Calculated properties

formula & space group & system & method & result \\
\hline
MgAgGa & P-6m2 & - & r²SCAN & width of the hyperbolic region 0.00 eV; average interband contribution to Im(ε) in the 800–2500 nm range 30 \\
KLaTiO4 & P4/nmm & - & r²SCAN & ω_max 887 cm^-1; maximum ωLO(Γ) 887 cm^-1; phonon band centre 308 cm^-1; Debye temperature from the first moment of the phonon density of states 591 K; widest gap in the phonon density of states 67 cm^-1; zero-point energy 57.3 meV atom⁻¹ \\
niningerite (magnesium monosulfide) & - & S interstitial (S_{i}) & HSE06 & charge-state transition level (2+/+) referenced to the VBM 0.37 eV; charge-state transition level (2+/+) under the CBM 3.44 eV; charge-state transition level (+/0) referenced to the VBM 0.76 eV; charge-state transition level (+/0) under the CBM 3.05 eV \\
Ni2CoCuIn8 & P422 & - & HSE06 & atomic volume 19 Å^3/atom \\